Simulation summary

| formula | space group | method | cell volume (Z = 4) [Å³] |
|---|---|---|---|
| Sc2Ni2SnTe (scandium nickel tin telluride) | I-42d, No. 122 | r²SCAN+rVV10 | 447.6 |